First-principles data

1. B1 GaAs: DFT-PBE unit cell volume 157.1 Å³, number of atoms in the cell 8